Within r2SCAN, Hf2MnFe5B2 [P4/mbm] is found to have a μ_Hf of -0.31 μB, a μ_Mn of 3.26 μB and a μ_B of -0.14 μB.
CuFe3Cr8S16 [R3m] was studied in r2SCAN, where its μ_Cu equals -0.10 μB.